Task: estimate the WC result for tetragonal Mg3BN3 (P4/mmm, No. 123).
Answer: unit-cell volume (7 atoms) 76.32 Å³ and volume per atom 10.90 Å³

Q: What does AM05 give for tetragonal Zr2NiZn (P4/mmm, No. 123)?
A: The unit-cell volume (Z = 1) is 67.39 Å³ and the volume per atom is 16.85 Å³.

Task: estimate the HSE06 result for Th4N2Bi2SO (C222).
Answer: unit-cell volume (Z = 2) 464.7 Å³ and volume per atom 23.24 Å³

Q: What does HSE06 give for SrPd7 (Fm-3m)?
A: The unit-cell volume (Z = 4) is 528.3 Å³.

Q: What does r2SCAN give for orthorhombic Cs2ZnClI3 (Immm, No. 71)?
A: The unit-cell volume (14 atoms) is 575.5 Å³.

Task: estimate the PET-OMat-S (machine-learned potential) result for rhombohedral BiRuO3 (R3c, No. 161).
Answer: unit-cell volume (hexagonal axes, 30 atoms) 370.9 Å³

Q: What does r2SCAN+rVV10 give for monoclinic Ge2SiS6 (C2/c, No. 15)?
A: The unit-cell volume (36 atoms) is 832.0 Å³.

Q: What does r2SCAN+rVV10 give for GdPoAt (Pmmn)?
A: The unit-cell volume (6 atoms) is 247.7 Å³.

Task: estimate the PBEsol result for orthorhombic Cd4SSe2Te (Amm2, No. 38).
Answer: unit-cell volume (16 atoms) 460.1 Å³

Task: estimate the rMS-RPBEl result for cubic FrNbN2 (Fd-3m, No. 227).
Answer: unit-cell volume 720.3 Å³ and number of formula units Z 8

Task: estimate the rev-vdW-DF2 result for trigonal LiRhS2 (P-3m1, No. 164).
Answer: unit-cell volume 62.31 Å³, number of atoms in the cell 4 and volume per atom 15.58 Å³

Q: What does M06-SX give for rhombohedral HgZnTe2 (R3m, No. 160)?
A: The unit-cell volume (hexagonal axes) is 381.5 Å³ and the number of atoms in the cell is 12.